Calculated properties

r2SCAN+rVV10 predicts that Rb3Ca2Br3Cl4 (Immm) has a volume of the unit cell (24 atoms) of 817.9 Å³.

DFT-PBEsol predicts that cubic lanthanum chromite (remark: not the ground state) has a cell volume V (Z = 1) of 56.88 Å³ and a volume per atom of 11.38 Å³.

DFT-PBE gives orthorhombic Mn5Ho2C4 (Fmmm, no. 69) a unit-cell volume (44 atoms) of 489.7 Å³ and a volume per atom of 11.13 Å³.

DFT-PBEsol predicts that monoclinic CdLiKO2 (C2/m, no. 12) has a volume of the conventional unit cell of 302.3 Å³ and a number of atoms in the cell of 20.

SevenNet-l3i5 (machine-learned potential) predicts that tetragonal BiTiLa2O6 (P4/mmm, no. 123) has a cell volume V (10 atoms) of 151.6 Å³.

DFT-r2SCAN gives orthorhombic Ir5V (Cmmm, no. 65) a unit cell volume (Z = 2) of 167.4 Å³.

PBEsol+D3(BJ) gives stannite copper zinc germanium sulfide (I-42m, no. 121) a unit-cell volume (Z = 2) of 284.4 Å³.

r2SCAN+D3(BJ) gives tetragonal rutile tin dioxide a unit cell volume (6 atoms) of 72.02 Å³.

SevenNet-0 (machine-learned potential) predicts that tetragonal Sr4SbBiO (I4mm, no. 107) has a cell volume V of 448.5 Å³ and a number of atoms in the cell of 14.

DFT-r2SCAN gives monoclinic Mg2SbN3 (C2/c, no. 15) a unit cell volume of 303.8 Å³ and a number of atoms in the cell of 24.

DFT-PBEsol gives rhombohedral SnCdAu2Li4 (R3m, no. 160) a cell volume (hexagonal axes) of 396.7 Å³ and a number of atoms in the cell of 24.

BEEF-vdW predicts that PtCo2Cu2Al5 (C2/m) has a conventional cell volume of 279.6 Å³, a number of atoms in the cell of 20 and a volume per atom of 13.98 Å³.

PET-OMat-S (machine-learned potential) gives InGaAl2N4 (I-42m) a unit cell volume of 193.8 Å³, a number of formula units Z of 2 and a volume per atom of 12.11 Å³.

r2SCAN+U gives NaMn4O8 (C2/m) a volume of the unit cell of 327.3 Å³ and a number of atoms in the cell of 26.

r2SCAN+rVV10 gives orthorhombic NiCo3Ti2Si4 (C222, no. 21) a cell volume V of 250.0 Å³ and a number of atoms in the cell of 20.

BEEF-vdW gives CaTi2O4-type magnesium chromite a volume of the unit cell (Z = 4) of 270.8 Å³.

DFT-PBE gives tetragonal CuKO (I4/mmm, no. 139) a unit cell volume of 492.0 Å³ and a number of formula units Z of 8.

DFT (LDA) predicts that tetragonal germanium phosphide has a unit-cell volume (Z = 2) of 68.86 Å³ and a volume per atom of 17.21 Å³.

PET-OMat-S (machine-learned potential) predicts that NaSbSeTe (P3m1) (remark: doubtful: it relaxed to a cell whose proportions differ from the given one's by over 8%) has a unit cell volume (Z = 1) of 149.6 Å³.

SevenNet-l3i5 (machine-learned potential) predicts that cubic AgNaO (P-43m, no. 215) has a unit cell volume of 183.7 Å³ and a number of atoms in the cell of 12.

DFT-r2SCAN gives ScNb2B6 (P6/mmm) a unit cell volume (9 atoms) of 84.30 Å³.

DFT-r2SCAN gives trigonal HfTi2CN2 (P3m1, no. 156) a volume of the unit cell (6 atoms) of 62.89 Å³ and a volume per atom of 10.48 Å³.

DFT-HSE06 predicts that tetragonal GaHg2AgS4 (I-42m, no. 121) has a cell volume V (Z = 2) of 381.7 Å³.

DFT-r2SCAN predicts that rhombohedral TaAu3SeTe3 (R3m, no. 160) has a volume of the conventional unit cell (hexagonal axes) of 726.7 Å³ and a number of formula units Z of 3.

DFT (LDA) predicts that orthorhombic Sn2SeS (Pmc21, no. 26) has a unit cell volume of 191.8 Å³ and a number of formula units Z of 2.

DFT-r2SCAN predicts that orthorhombic Al2Ba2Te5 (Cmc21, no. 36) has a unit-cell volume of 1338 Å³, a number of formula units Z of 4 and a volume per atom of 37.16 Å³.

r2SCAN+rVV10 gives TlReCl6 (C2/c) a volume of the unit cell of 841.0 Å³, a number of formula units Z of 4 and a volume per atom of 26.28 Å³.

PET-OMAD-S (machine-learned potential) predicts that CsNa2I3 (P-3m1) has a cell volume of 235.7 Å³ and a number of formula units Z of 1.

DFT-r2SCAN gives Y2PdGa (P4/mmm) a unit-cell volume of 88.48 Å³ and a number of atoms in the cell of 4.

PBE+D3(BJ) predicts that chalcopyrite silver aluminium selenide (I-42d, no. 122) has a unit-cell volume (16 atoms) of 395.7 Å³.

DFT-r2SCAN gives monoclinic AlGaCu2Se2S2 (C2, no. 5) a unit cell volume of 320.5 Å³ and a number of atoms in the cell of 16.

SevenNet-l3i5 (machine-learned potential) predicts that SrLaAl2O6 (P4/mmm) has a unit cell volume of 112.4 Å³ and a number of atoms in the cell of 10.